1. Ag2ZnGa3 (C2/m): DFT (r2SCAN) volume-specific absorption cross-section σ_abs/V of a small sphere in H₂O (400–700 nm) 6.8 μm²/μm³, volume-specific absorption cross-section σ_abs/V of a small sphere in H₂O (700–1350 nm) 2.0 μm²/μm³
2. FeCo4 (R-3m): DFT (r2SCAN) λ at the reflectance dip 600 nm, reflectance at the dip 49 %
3. Nb2GeC MAX phase: DFT (r2SCAN) CIE 1976 lightness 77, redness (a*) -1, b* coordinate in CIELAB colour space -2, metric chroma C*_ab 2
4. Ti6IrZn (Pm-3): DFT (r2SCAN) shortest Ti–Ti distance 2.51 angstrom, Ti–Ir nearest-neighbor distance 2.81 angstrom, Ti–Zn nearest-neighbor distance 2.81 angstrom